First-principles data

Q: What does AM05 give for FeCoNi3 [Cm]?
A: The magnetic moment is 1.23 μB per atom.

Q: What does HSE06 give for Al-site Ga complexed with N-site O in w-AlN (remark: shallow levels aren't counted)?
A: The highest stable charge is 1 e and the lowest stable charge is -1 e.

Task: estimate the r²SCAN result for TcSi [P2_13].
Answer: wavelength (dip in reflectance) 400 nm and reflectance (dip in reflectance) 40 %

Task: estimate the r2SCAN+rVV10 with HSE06 band edges result for the PdBi2/1L-ZrS2 contact (remark: this method failed a lab check: a barrier's change between two contacts, against spectra).
Answer: electron barrier 0.276 eV and hole barrier 1.71 eV

Task: estimate the r2SCAN+rVV10 result for RbScGeSe3 [P2_1/m].
Answer: bulk over shear modulus 1.59, longitudinal sound speed 3.57 km/s, transverse sound speed 2.08 km/s, mean sound speed 2.31 km/s, Debye temperature 226 K and minimum lattice thermal conductivity 0.46 W/(m K)

Task: estimate the r2SCAN+rVV10 with HSE06 band edges result for an In-on-Ba antisite defect in Ba3In2P4 [C2/c] (site 4e, (x, y, z) = (0, 0.1, 0.25), μ limit with the lowest defect E_form) (remark: further charges may be stable).
Answer: formation energy with Fermi level in mid gap 1.13 eV

Q: What does r2SCAN+SOC give for holes in Y2Se2S [Cmcm] (remark: The undoped crystal's own electrons and holes change the coefficient by 10 μV/K or more up to 10¹⁸ per cm³ at 900 K, and the second set's often at heavier doping and lower temperature too. Those values hang on the gap, and on giving electrons and holes the same relaxation time. r2SCAN usually makes a gap too narrow. HSE06 gives these bands a gap of 1.27 eV)?
A: The Seebeck coefficient at 300 K (doping 1e+18 per cm³) is 433 μV/K, the Seebeck coefficient at 300 K (doping 1e+19 per cm³) is 241 μV/K and the Seebeck coefficient at 300 K (doping 1e+20 per cm³) is 90 μV/K.

Q: What does r²SCAN give for Ca2LaNbO6 [R3]?
A: The rms displacement along one axis at 0 K (Ca) is 0.047 Å, the rms displacement along one axis at 0 K (La) is 0.036 Å, the rms displacement along one axis at 0 K (Nb) is 0.033 Å and the rms displacement along one axis at 0 K (O) is 0.059 Å.

Task: estimate the r2SCAN shifted to the HSE06 gap+SOC result for Ca2CdBiP [Cmc2_1].
Answer: calculated onset above band gap 0.22 eV, onset of direct absorption at 10 per μm 1.90 eV, direct absorption at 589 nm 14 per μm and efficiency of an ideal solar cell 0.5 μm thick by direct absorption 20.4 %

Q: What does r2SCAN+SOC give for mobile electrons in HfGa2 [I4_1/amd] (remark: The undoped crystal's own electrons and holes change the coefficient by 10 μV/K or more up to 10²¹ per cm³ at 300 K, up to 10²¹ at 600 K and up to 10²¹ at 900 K, and the second set's often at heavier doping and lower temperature too. Those values, of which some even have their sign reversed, hang on the overlap, and on giving electrons and holes the same relaxation time. HSE06 gives these bands no gap)?
A: The Seebeck coefficient at 600 K (doping 1e+21 per cm³) is 9 μV/K.

Q: What does r²SCAN give for NaTl3Cu4Te2O12 [C2/m] (T = 300 K)?
A: The lattice thermal conductivity within one 100 nm grain (a) is 0.37 W/(m K), the lattice thermal conductivity within one 100 nm grain (b) is 0.89 W/(m K) and the lattice thermal conductivity within one 100 nm grain (c) is 1.2 W/(m K).

Task: estimate the r²SCAN result for HfZr2Ga [P4/mmm].
Answer: states at the Fermi level 0.70 per eV per atom